Computed values

Within r2SCAN+U, Cs3CeF6 (Fm-3m) is found to have a pressure derivative of the band gap of 20.2 meV/GPa, a calculated derivative of the band gap with respect to ln V of -0.54 eV, a calculated V(∂E_g^dir/∂V) of -0.55 eV, a logarithmic derivative of the magnetic moment with respect to volume of -0.01 and a bulk modulus (K) of 26.8 GPa. Within r2SCAN+rVV10, Cs2TeSe4 (C2/m) is found to have a pressure derivative of the band gap of -11.6 meV/GPa, a calculated derivative of the band gap with respect to ln V of 0.20 eV, a calculated V(∂E_g^dir/∂V) of -0.25 eV and a bulk modulus (K) of 17.4 GPa. Within r2SCAN+rVV10, Ba2CaBi2 (P-3m1) is found to have a pressure derivative of the band gap of 62.3 meV/GPa, a calculated derivative of the band gap with respect to ln V of -1.72 eV, a calculated V(∂E_g^dir/∂V) of -1.72 eV and a bulk modulus (K) of 27.6 GPa. Sn2BaO3 (Imma) was studied in r2SCAN, where its pressure derivative of the band gap equals -99.0 meV/GPa, its calculated derivative of the band gap with respect to ln V equals 3.08 eV, its calculated V(∂E_g^dir/∂V) equals 5.78 eV and its bulk modulus (K) equals 31.1 GPa.